Computed values

compound  space group  case  functional  remark  result
TlSmW$_2$O$_8$  C2/c  -  DFT-r2SCAN  -  m$_h$* along b 1.5 m₀; hole mass m$_h$ at 6 degrees from [10$\bar{1}$] 1.7 m₀; hole mass m$_h$ at 19 degrees from [101] 2.1 m₀
BePb3STe3  R3m  -  PET-OMat-S (machine-learned potential)  -  lowest Γ-point phonon frequency excluding acoustic modes (imaginary reported as negative) 13.87 cm⁻¹
Ca$_2$NiPt$_3$Al$_4$  P$\bar{4}$m2  -  DFT-r2SCAN  -  Ca 3d partial density of states at the Fermi level per eV per Ca atom 0.38; Ni 3d partial density of states at the Fermi level per eV per Ni atom 0.76; Pt 5d partial density of states at the Fermi level per eV per Pt atom 0.24; Al 3p partial density of states at the Fermi level per eV per Al atom 0.46
KZnUTe$_3$  P2$_1$/m  -  r2SCAN+rVV10  -  size of the spin moment per uranium atom with spin-orbit interaction included 2.61 μ_B; total spin magnetization with SOC 2.89 μB per formula unit
TlSr$_5$I$_5$  C2/m  -  r2SCAN+rVV10  -  avg. Bader charge (Tl) -2.73 e; avg. Bader charge (Sr) 1.42 e; avg. Bader charge (I) -0.88 e
ThPo2  P-3m1  -  r2SCAN+rVV10  -  minimum thorium–polonium bond distance d$_{min}$ 3.23 Å
Ti$_3$PtC  Imma  -  DFT-r2SCAN  -  C11 346 GPa; C12 86.7 GPa; C13 139 GPa; C22 359 GPa; C23 118 GPa; C33 352 GPa
Na$_3$Tm$_2$InSe$_6$  C2/m  Mg atom occupying an In lattice site  r2SCAN+rVV10 with HSE06 band edges  further charges may be stable  number of unpaired electrons per defect of charge 0 1; number of unpaired electrons per defect of charge -1 0.00